First-principles data

## strontium zinc oxide (SrZnO2) (space group I-42d, No. 122)
r²SCAN results
energy separation between the two highest valence bands: 0.73 eV